## LiGdCl4 in I41/a
r2SCAN meta-GGA results
EFG tensor eigenvalue V$_{zz}$ for Li: 0.089 ×10²¹ V/m²
electric field gradient asymmetry η at the lithium nucleus: 0.00
Li quadrupolar coupling constant C$_{Q}$ (absolute value): 0.087 MHz
highest zero-field quadrupole resonance frequency of the Li nuclei: 0.043 MHz
EFG tensor eigenvalue V$_{zz}$ for Gd: -0.56 ×10²¹ V/m²
electric field gradient asymmetry η at the gadolinium nucleus: 0.00

## MnScInF$_{6}$ in P312, trigonal
r²SCAN+U results
EFG tensor eigenvalue V$_{zz}$ for Mn: 1.80 ×10²¹ V/m²
electric field gradient asymmetry η at the manganese nucleus: 0.00
Mn quadrupolar coupling constant C$_{Q}$ (absolute value): 14.4 MHz
highest zero-field quadrupole resonance frequency of the Mn nuclei: 4.31 MHz
EFG tensor eigenvalue V$_{zz}$ for Sc: 1.18 ×10²¹ V/m²
electric field gradient asymmetry η at the scandium nucleus: 0.00

## CaCuAu in C2/m, monoclinic
r2SCAN meta-GGA results
EFG tensor eigenvalue V$_{zz}$ for Ca: 0.21 ×10²¹ V/m²
electric field gradient asymmetry η at the calcium nucleus: 0.66
Ca quadrupolar coupling constant C$_{Q}$ (absolute value): 0.203 MHz
highest zero-field quadrupole resonance frequency of the Ca nuclei: 0.042 MHz
EFG tensor eigenvalue V$_{zz}$ for Cu: 3.14 ×10²¹ V/m²
electric field gradient asymmetry η at the copper nucleus: 0.05

## ScCrRu4Ga2 in P4/mmm
r2SCAN meta-GGA results
EFG tensor eigenvalue V$_{zz}$ for Sc: -0.32 ×10²¹ V/m²
electric field gradient asymmetry η at the scandium nucleus: 0.00
Sc quadrupolar coupling constant C$_{Q}$ (absolute value): 1.68 MHz
highest zero-field quadrupole resonance frequency of the Sc nuclei: 0.359 MHz
EFG tensor eigenvalue V$_{zz}$ for Cr: -0.09 ×10²¹ V/m²
electric field gradient asymmetry η at the chromium nucleus: 0.00

## V4GaSnN2 in P-6m2
r2SCAN meta-GGA results
EFG tensor eigenvalue V$_{zz}$ for N: -0.24 ×10²¹ V/m²
electric field gradient asymmetry η at the nitrogen nucleus: 0.00
N quadrupolar coupling constant C$_{Q}$ (absolute value): 0.121 MHz
highest zero-field quadrupole resonance frequency of the N nuclei: 0.091 MHz

## RbCu$_{2}$HfCl$_{8}$ in P$\bar{1}$, triclinic
r²SCAN+U+rVV10 results
EFG tensor eigenvalue V$_{zz}$ for Rb: -4.02 ×10²¹ V/m²
electric field gradient asymmetry η at the rubidium nucleus: 0.30
Rb quadrupolar coupling constant C$_{Q}$ (absolute value): 13.0 MHz
highest zero-field quadrupole resonance frequency of the Rb nuclei: 6.59 MHz
EFG tensor eigenvalue V$_{zz}$ for Cu: -6.68 ×10²¹ V/m²
electric field gradient asymmetry η at the copper nucleus: 0.43

## Hf$_{10}$AgSb$_{5}$ in I422, tetragonal
r2SCAN meta-GGA results
EFG tensor eigenvalue V$_{zz}$ for Ag: 7.91 ×10²¹ V/m²
electric field gradient asymmetry η at the silver nucleus: 0.00

## BaAgIn$_{2}$Pb in I4mm, tetragonal
r2SCAN meta-GGA results
EFG tensor eigenvalue V$_{zz}$ for Ba: 3.79 ×10²¹ V/m²
electric field gradient asymmetry η at the barium nucleus: 0.00
Ba quadrupolar coupling constant C$_{Q}$ (absolute value): 21.7 MHz
highest zero-field quadrupole resonance frequency of the Ba nuclei: 10.8 MHz
EFG tensor eigenvalue V$_{zz}$ for Ag: -0.99 ×10²¹ V/m²
electric field gradient asymmetry η at the silver nucleus: 0.00

## In$_{3}$Te$_{3}$I in Pnma, orthorhombic
r²SCAN+rVV10 results
EFG tensor eigenvalue V$_{zz}$ for I: 54.3 ×10²¹ V/m²
electric field gradient asymmetry η at the iodine nucleus: 0.15
I quadrupolar coupling constant C$_{Q}$ (absolute value): 903 MHz
highest zero-field quadrupole resonance frequency of the I nuclei: 270 MHz

## Ac$_{2}$O$_{2}$Te in I4/mmm, tetragonal
r2SCAN meta-GGA results
EFG tensor eigenvalue V$_{zz}$ for Te: 0.58 ×10²¹ V/m²
electric field gradient asymmetry η at the tellurium nucleus: 0.00

## RbPbRhF$_{6}$ in Imma, orthorhombic
r2SCAN meta-GGA results
EFG tensor eigenvalue V$_{zz}$ for Rb: 3.41 ×10²¹ V/m²
electric field gradient asymmetry η at the rubidium nucleus: 0.26
Rb quadrupolar coupling constant C$_{Q}$ (absolute value): 11.0 MHz
highest zero-field quadrupole resonance frequency of the Rb nuclei: 5.57 MHz
EFG tensor eigenvalue V$_{zz}$ for Pb: -18.5 ×10²¹ V/m²
electric field gradient asymmetry η at the lead nucleus: 0.84

## La3MgRh in C2/m
r2SCAN meta-GGA results
EFG tensor eigenvalue V$_{zz}$ for Mg: 0.38 ×10²¹ V/m²
electric field gradient asymmetry η at the magnesium nucleus: 0.95
Mg quadrupolar coupling constant C$_{Q}$ (absolute value): 1.84 MHz
highest zero-field quadrupole resonance frequency of the Mg nuclei: 0.490 MHz
EFG tensor eigenvalue V$_{zz}$ for Rh: 11.1 ×10²¹ V/m²
electric field gradient asymmetry η at the rhodium nucleus: 0.63

## Ba2Pd6AlP in R-3m
r2SCAN meta-GGA results
EFG tensor eigenvalue V$_{zz}$ for Ba: -4.35 ×10²¹ V/m²
electric field gradient asymmetry η at the barium nucleus: 0.00
Ba quadrupolar coupling constant C$_{Q}$ (absolute value): 24.8 MHz
highest zero-field quadrupole resonance frequency of the Ba nuclei: 12.4 MHz
EFG tensor eigenvalue V$_{zz}$ for Al: -5.67 ×10²¹ V/m²
electric field gradient asymmetry η at the aluminum nucleus: 0.00

## SrInGe in C2/m
r2SCAN meta-GGA results
EFG tensor eigenvalue V$_{zz}$ for Sr: 1.48 ×10²¹ V/m²
electric field gradient asymmetry η at the strontium nucleus: 0.48
Sr quadrupolar coupling constant C$_{Q}$ (absolute value): 10.9 MHz
highest zero-field quadrupole resonance frequency of the Sr nuclei: 1.78 MHz
EFG tensor eigenvalue V$_{zz}$ for In: 5.74 ×10²¹ V/m²
electric field gradient asymmetry η at the indium nucleus: 0.81

## FrTiPo$_{2}$ in C2/c, monoclinic
r²SCAN+rVV10 results
EFG tensor eigenvalue V$_{zz}$ for Po: 10.5 ×10²¹ V/m²
electric field gradient asymmetry η at the polonium nucleus: 0.34

## KSrPO4 in Pnma
r2SCAN meta-GGA results
EFG tensor eigenvalue V$_{zz}$ for K: 1.20 ×10²¹ V/m²
electric field gradient asymmetry η at the potassium nucleus: 0.04
K quadrupolar coupling constant C$_{Q}$ (absolute value): 1.75 MHz
highest zero-field quadrupole resonance frequency of the K nuclei: 0.873 MHz
EFG tensor eigenvalue V$_{zz}$ for Sr: -4.83 ×10²¹ V/m²
electric field gradient asymmetry η at the strontium nucleus: 0.97

## BaCeN$_{2}$ in P6$_{3}$/mmc, hexagonal
r2SCAN meta-GGA results
EFG tensor eigenvalue V$_{zz}$ for N: 1.03 ×10²¹ V/m²
electric field gradient asymmetry η at the nitrogen nucleus: 0.00
N quadrupolar coupling constant C$_{Q}$ (absolute value): 0.510 MHz
highest zero-field quadrupole resonance frequency of the N nuclei: 0.382 MHz

## CaCoB$_{4}$ in Pbam, orthorhombic
r2SCAN meta-GGA results
EFG tensor eigenvalue V$_{zz}$ for Ca: -0.67 ×10²¹ V/m²
electric field gradient asymmetry η at the calcium nucleus: 0.74
Ca quadrupolar coupling constant C$_{Q}$ (absolute value): 0.659 MHz
highest zero-field quadrupole resonance frequency of the Ca nuclei: 0.133 MHz
EFG tensor eigenvalue V$_{zz}$ for Co: 9.02 ×10²¹ V/m²
electric field gradient asymmetry η at the cobalt nucleus: 0.12

## Y2AuIn in P4/mmm
r2SCAN meta-GGA results
EFG tensor eigenvalue V$_{zz}$ for Y: 0.32 ×10²¹ V/m²
electric field gradient asymmetry η at the yttrium nucleus: 0.00
EFG tensor eigenvalue V$_{zz}$ for In: -7.82 ×10²¹ V/m²
electric field gradient asymmetry η at the indium nucleus: 0.00
In quadrupolar coupling constant C$_{Q}$ (absolute value): 146 MHz
highest zero-field quadrupole resonance frequency of the In nuclei: 24.3 MHz

## Cs$_{2}$InTiI$_{6}$ in C2/m, monoclinic
r²SCAN+U+rVV10 results
EFG tensor eigenvalue V$_{zz}$ for Cs: -2.35 ×10²¹ V/m²
electric field gradient asymmetry η at the cesium nucleus: 0.22
Cs quadrupolar coupling constant C$_{Q}$ (absolute value): 0.195 MHz
highest zero-field quadrupole resonance frequency of the Cs nuclei: 0.041 MHz
EFG tensor eigenvalue V$_{zz}$ for In: 1.25 ×10²¹ V/m²
electric field gradient asymmetry η at the indium nucleus: 0.04

## ordered RuAs$_{0.5}$P$_{1.5}$ in Pm, monoclinic
r2SCAN meta-GGA results
EFG tensor eigenvalue V$_{zz}$ for As: -18.5 ×10²¹ V/m²
electric field gradient asymmetry η at the arsenic nucleus: 0.91
As quadrupolar coupling constant C$_{Q}$ (absolute value): 139 MHz
highest zero-field quadrupole resonance frequency of the As nuclei: 78.6 MHz

## CsLi6NbO6 in R-3m
r2SCAN meta-GGA results
EFG tensor eigenvalue V$_{zz}$ for Cs: -9.19 ×10²¹ V/m²
electric field gradient asymmetry η at the cesium nucleus: 0.00
Cs quadrupolar coupling constant C$_{Q}$ (absolute value): 0.762 MHz
highest zero-field quadrupole resonance frequency of the Cs nuclei: 0.163 MHz
EFG tensor eigenvalue V$_{zz}$ for Li: 0.23 ×10²¹ V/m²
electric field gradient asymmetry η at the lithium nucleus: 0.36

## TaRhCu in Imm2, orthorhombic
r2SCAN meta-GGA results
EFG tensor eigenvalue V$_{zz}$ for Cu: 0.14 ×10²¹ V/m²
electric field gradient asymmetry η at the copper nucleus: 0.15
Cu quadrupolar coupling constant C$_{Q}$ (absolute value): 0.757 MHz
highest zero-field quadrupole resonance frequency of the Cu nuclei: 0.380 MHz

## Cs$_{2}$SrSnCl$_{6}$ in Fm$\bar{3}$m, cubic
r²SCAN+rVV10 results
EFG tensor eigenvalue V$_{zz}$ for Cs: 0.00 ×10²¹ V/m²
EFG tensor eigenvalue V$_{zz}$ for Sr: 0.00 ×10²¹ V/m²
EFG tensor eigenvalue V$_{zz}$ for Sn: 0.00 ×10²¹ V/m²
EFG tensor eigenvalue V$_{zz}$ for Cl: 4.81 ×10²¹ V/m²
electric field gradient asymmetry η at the chlorine nucleus: 0.00
Cl quadrupolar coupling constant C$_{Q}$ (absolute value): 9.51 MHz